First-principles data

1. Mg2Ir3Ge (space group No. 65): r²SCAN density 13.48 g/cm³, energy above competing phases -6 meV/atom, cohesive energy 5.22 eV/atom, states at Fermi level 0.18 per eV per atom
2. GdPtAl (space group No. 62): r²SCAN density 10.51 g/cm³, energy above competing phases -68 meV/atom, cohesive energy 5.61 eV/atom, states at Fermi level 0.46 per eV per atom
3. Pd2InBi2 (space group No. 123): r²SCAN density 11.12 g/cm³, energy above competing phases 31 meV/atom, cohesive energy 3.36 eV/atom, states at Fermi level 0.34 per eV per atom
4. LiMo2O4 (space group P21/c): r²SCAN density 6.25 g/cm³, energy above competing phases 88 meV/atom, cohesive energy 5.48 eV/atom, states at Fermi level 0.13 per eV per atom
5. Cd8Se3STe4 (space group No. 156): GGA-PBEsol density 5.676 g/cm³, mean distance to the nearest neighbour 2.649 Å, lattice constant a 8.850 Å, lattice constant c 7.240 Å, mean distance from Se to its 4 nearest neighbours 2.674 Å, mean distance from S to its 4 nearest neighbours 2.576 Å
6. Si5B2Se (space group No. 121): GGA-PBE density 3.03 g/cm³, energy above competing phases 136 meV/atom, cohesive energy 4.70 eV/atom, states at Fermi level 0.11 per eV per atom
7. LuHf4N5 (space group R-3m): r²SCAN density 13.44 g/cm³, energy above competing phases 26 meV/atom, cohesive energy 7.31 eV/atom, states at Fermi level 0.26 per eV per atom
8. TiAl3-type TaNi3: r²SCAN density 12.35 g/cm³, energy above competing phases -73 meV/atom, cohesive energy 5.82 eV/atom, states at Fermi level 0.36 per eV per atom
9. LiThH4 (space group No. 123): r²SCAN density 5.69 g/cm³, energy above competing phases 130 meV/atom, cohesive energy 3.21 eV/atom, states at Fermi level 0.25 per eV per atom
10. SbCCl9 (space group No. 146): r²SCAN+D4 density 2.31 g/cm³, energy above competing phases 33 meV/atom
11. Ta4SiTe4 (space group No. 72): r²SCAN+rVV10 density 8.86 g/cm³, energy above competing phases -75 meV/atom, cohesive energy 5.93 eV/atom, states at Fermi level 0.09 per eV per atom
12. HfWC2 (space group R-3m): r²SCAN density 14.25 g/cm³, energy above competing phases 129 meV/atom, cohesive energy 7.89 eV/atom, states at Fermi level 0.26 per eV per atom
13. shandite-type Pd3Pb2Se2: r²SCAN density 9.73 g/cm³, energy above competing phases 6 meV/atom, cohesive energy 3.74 eV/atom, states at Fermi level 0.38 per eV per atom; vs experimental value: Pd3Pb2Se2 (phase not stated): density = 10.1 g/cm³ (X-ray density)
14. RbCuO2 (space group No. 63): r²SCAN density 3.87 g/cm³, energy above competing phases -81 meV/atom, cohesive energy 3.72 eV/atom
15. Y2CuO4 (space group No. 139): r²SCAN+rVV10 density 6.15 g/cm³, energy above competing phases 187 meV/atom, cohesive energy 6.30 eV/atom
16. trimanganese dinitride (Mn3N2) (space group No. 194): GGA-PBE density 6.37 g/cm³, energy above competing phases 132 meV/atom, cohesive energy 4.61 eV/atom, states at Fermi level 0.63 per eV per atom
17. BaThF6 (space group No. 187): r²SCAN density 6.67 g/cm³, energy above competing phases 88 meV/atom, cohesive energy 5.95 eV/atom; vs experimental value: BaThF6 (phase not stated): density = 6.7 g/cm³
18. Pb(HCO2)2 (space group P21212): r²SCAN density 4.18 g/cm³, energy above competing phases 146 meV/atom, cohesive energy 4.82 eV/atom
19. TiGa (space group No. 141): r²SCAN density 5.99 g/cm³, cohesive energy 4.24 eV/atom, states at Fermi level 0.65 per eV per atom
20. CrO3 (space group Ama2): r²SCAN+U density 2.82 g/cm³; vs experimental value: density = 2.81 g/cm³ (orthorhombic)
21. Cs2AgNiF6 (space group No. 26): r²SCAN+U density 5.60 g/cm³, energy above competing phases 27 meV/atom
22. ThCN (space group C2/m): r²SCAN density 8.42 g/cm³, energy above competing phases 30 meV/atom, cohesive energy 7.26 eV/atom
23. Co9P (space group No. 12): r²SCAN density 8.59 g/cm³, cohesive energy 4.64 eV/atom, states at Fermi level 0.68 per eV per atom
24. ZrZnAl (space group No. 74): r²SCAN density 5.97 g/cm³, energy above competing phases -5 meV/atom, cohesive energy 4.10 eV/atom, states at Fermi level 0.48 per eV per atom